First-principles data

[r²SCAN] TbNiGa (Pnma), (100) surface, ending in Tb over Tb and, on the other side, ending in Ga over Ni: mean specific surface energy = 1.50 J/m2, mean tensile surface stress τ (in-plane average) = 1.0 N/m
[r²SCAN] monoclinic Cu₂HgSnSe₃S (Cm), (110) face, Se termination above Cu and, on the other side, Hg termination above Se: mean specific surface energy = 0.48 J/m2, mean tensile surface stress τ (in-plane average) = 0.8 N/m
[r²SCAN] monoclinic Sc₈RhPd₂ (C2/m), (001) face, a half-occupied layer of ScPd termination above Sc: mean specific surface energy = 1.48 J/m2, mean tensile surface stress τ (in-plane average) = 1.7 N/m
[r²SCAN] monoclinic TiV₃O₈ (Cm), (100) face, O termination above V and, on the other side, O termination above V and 2 O: mean specific surface energy = 0.90 J/m2, mean tensile surface stress τ (in-plane average) = -0.2 N/m
[r²SCAN] Zr3NiPt2ZnAl2 (Amm2), (011) surface, ending in Zn over ZrNiAl and, on the other side, ending in Pt over Zr: mean specific surface energy = 2.02 J/m2, mean tensile surface stress τ (in-plane average) = 0.4 N/m
[r²SCAN] rhombohedral Zr₂Co₃Ir (R3̄m), (0001) face, 3 Co termination above Zr and, on the other side, Zr termination above Ir: mean specific surface energy = 2.46 J/m2, mean tensile surface stress τ (in-plane average) = 2.4 N/m
[r²SCAN] cubic CeSn₃ (Pm3̄m), (110) face, 2 Sn termination above CeSn and, on the other side, CeSn termination above 2 Sn: mean specific surface energy = 0.72 J/m2, mean tensile surface stress τ (in-plane average) = 0.7 N/m
[r²SCAN] rhombohedral Sc₃Rh₄Zn (R3̄m), (0001) face, Zn termination above Rh and, on the other side, Rh termination above Sc: mean specific surface energy = 2.05 J/m2, mean tensile surface stress τ (in-plane average) = 0.9 N/m
[r²SCAN] Hf5B6 (Cmmm), (021) surface, ending in Hf over Hf, Hf, Hf and B and, on the other side, ending in Hf over B: mean specific surface energy = 3.31 J/m2, mean tensile surface stress τ (in-plane average) = 2.4 N/m
[r²SCAN] C15b Laves phase MgCu₄Sn, (110) face, MgCu₂Sn termination above 2 Cu and, on the other side, 2 Cu termination above MgCu₂Sn: mean specific surface energy = 1.42 J/m2, mean tensile surface stress τ (in-plane average) = 0.5 N/m
[r²SCAN] tetragonal YCu₂O₄ (I4₁/a), (110) face, O termination above Y and, on the other side, O termination above 2 Cu: mean specific surface energy = 1.61 J/m2, mean tensile surface stress τ (in-plane average) = 1.0 N/m
[r²SCAN] tetragonal Er₅Au₂Sb (I4/mcm), (110) face, Er₂Sb₂ termination above 2 Er and, on the other side, 2 Er termination above Au: mean specific surface energy = 1.22 J/m2, mean tensile surface stress τ (in-plane average) = 1.5 N/m
[r²SCAN] hexagonal Ba₃Ta₆Si₄O₂₆ (P6̄2m), (0001) face, 6 O termination above 3 Ta and, on the other side, Ba₃O₃ termination above 6 O: mean specific surface energy = 1.14 J/m2, filled surface-state position with respect to the VB maximum = 1.39 eV, mean tensile surface stress τ (in-plane average) = 1.7 N/m
[r²SCAN] chalcopyrite CdGeP₂ (I4̄2d), (101) face, a half-occupied layer of P termination above Cd: mean specific surface energy = 0.81 J/m2, E_CBM − E_SS (lowest unoccupied surface state) = 0.75 eV, mean tensile surface stress τ (in-plane average) = 2.4 N/m
[r²SCAN] tetragonal Li₂LaTa₂O₇ (I4/mmm), (103) face, O termination above O and Li and, on the other side, O termination above Li, O and TaO: mean specific surface energy = 0.98 J/m2, mean tensile surface stress τ (in-plane average) = 0.8 N/m